GaMg2LiSe4 (space group Pmn21) | r²SCAN+rVV10 | bulk modulus B0: 45 GPa
Zr8Li3N12 (space group Cmmm) | DFT (r2SCAN) | bulk modulus B0: 184 GPa